| compound | space group | system | functional | remark | result |
|---|---|---|---|---|---|
| rubidium hexachloroplatinate(IV) | Fm-3m, #225 | Rb_i center | r²SCAN+rVV10 with HSE06 band edges | further charges may be stable | transition level ε(+/0) measured from the VBM 2.33 eV; transition level ε(+/0) measured down from the CBM 0.82 eV |
| Ca$_{4}$Si$_{2}$O$_{7}$F$_{2}$ | P2$_{1}$/c, no. 14 | S substitutional on F, 4e Wyckoff site, (x, y, z) = (0.43, 0.51, 0.6) | r²SCAN with HSE06 band edges | - | transition level ε(0/−) measured from the VBM 2.24 eV; transition level ε(0/−) measured down from the CBM 4.21 eV |